Calculated properties

| Crystal | Space group | System | Method | Conduction band minimum below the vacuum level [eV] |
|---|---|---|---|---|
| CdMg5O6(131) slab | #12 | O termination above Mg5CdO4, from the bulk band edges | r2SCAN meta-GGA | 1.3 |
| Ca5O6Sr(111) slab | #12 | Ca2O2 termination above SrCaO2, from the bulk band edges | HSE06 hybrid DFT | -0.3 |
| PbS2 | Pa-3 | (110) surface, 9.7 Å film | HSE12 | 2.9 |
| α-Sr2V2O7 | P-1 | (001) surface, ending in O over SrO3, from the bulk band edges | r2SCAN meta-GGA | 2.9 |
| Cu2MgS3SeSi(111) slab | #8 | S termination above Si, S and Cu, from the bulk band edges | r2SCAN meta-GGA | 3.5 |
| BiLuO4(010) slab | #15 | 10.9 Å slab | r2SCAN meta-GGA | 6.2 |
| ordered CdSe0.25S0.75(10-116) slab | #160 | Cd4SeS3 termination above Cd4SeS3, from the bulk band edges | r²SCAN+rVV10 | 4.8 |
| CaFe2(P2O7)2 | P-1 | (01-1) surface, ending in 2 O over O, from the bulk band edges | HSE06 hybrid DFT | 5.3 |
| SnPO3F (tin(II) monofluorophosphate) | #14 | (121) surface, 2 O termination above O, from the bulk band edges | r²SCAN+rVV10 | 3.0 |
| Ag4BaTe3(001) slab | #123 | a half layer of Ba termination above Te, from the bulk band edges | r²SCAN+rVV10 | 1.4 |
| Rb2HgO2 | I4/mmm | (001) surface, ending in Rb over O, from the bulk band edges | HSE06 hybrid DFT | 0.3 |
| cubic perovskite cesium cadmium fluoride(100) slab | #221 | CdF2 termination above CsF, from the bulk band edges | HSE06 hybrid DFT | 2.6 |